First-principles data

According to r2SCAN+rVV10, P-3m1 Mg(OH)2(0001) on Fm-3m Rh(111) (remark: this method missed its lab check) has a film ε∞,zz (z along the surface normal) of 2.55.